DFT results

compound & space group & functional & remark & result \\
\hline
trigonal Pb3Cd3S2Se4 & No. 164 & DFT-PBEsol & doubtful: the gap is so narrow that the bands may be inverted & hole mass (harmonic mean over directions) 0.235 m_e \\
cubic Ba2MgPtO6 & No. 225 & DFT-r2SCAN & - & shear modulus 76.2 GPa; Young's modulus 192 GPa; Poisson ratio 0.26; density 7.40 g/cm³; hydrostatic bulk modulus 132 GPa; universal anisotropy index 0.08 \\